Simulation summary

r²SCAN with HSE06 band edges gives Sn on Ge's site in Ge5Si11 (Cm) (site 2a at 0.87 0 0.06, in the growth that favours it most) a formation energy with Fermi level at valence band top (charge 0) of 0.51 eV.